Simulation summary

| crystal | space group | case | theory | percentage of magnetic-ion-derived states at the poorer edge of the DMFT gap E<sub>g</sub>, reported as 0 if E<sub>g</sub> is zero or set by a wide band [%] | electronic heat capacity coefficient by DMFT [mJ/(mol K²)] |
|---|---|---|---|---|---|
| tetragonal ScVGe | P4/nmm | double counting: fixed, bands: pbesol, kelvin: 600 | PBEsol+DMFT at 600 K with a fixed double counting | 0.00 | 12.9 |
| cubic Fe<sub>6</sub>Ga<sub>2</sub>B | Fm-3m | double counting: fixed, bands: pbesol, kelvin: 600 | PBEsol+DMFT at 600 K with a fixed double counting | 0.00 | 236.7 |
| L12 Ni<sub>3</sub>Pt | - | - | r2SCAN+DMFT at 600 K with a fixed double counting | 0.00 | 29.6 |
| tetragonal Ti<sub>3</sub>Tc<sub>2</sub>Sn | P4/mmm | - | PBEsol+DMFT at 600 K with a fixed double counting | 0.00 | 5.04 |
| tetragonal Ti<sub>3</sub>Cr<sub>2</sub>Mn<sub>3</sub>C<sub>3</sub> | P4/mmm | double counting: fixed, bands: r2scan, kelvin: 600 | r2SCAN+DMFT at 600 K with a fixed double counting | 0.00 | 23 |
| orthorhombic YCo<sub>2</sub>Cu<sub>3</sub> | Cmmm | double counting: fixed, bands: r2scan, kelvin: 600 | r2SCAN+DMFT at 600 K with a fixed double counting | 0.00 | 33.0 |
| tetragonal TiCrMnC | P4/nmm | double counting: fixed, bands: r2scan, kelvin: 600 | r2SCAN+DMFT at 600 K with a fixed double counting | 0.00 | 14.8 |
| cubic V<sub>3</sub>Mn<sub>3</sub>C | Fd-3m | double counting: fixed, bands: r2scan, kelvin: 600 | r2SCAN+DMFT at 600 K with a fixed double counting | 0.00 | 32.9 |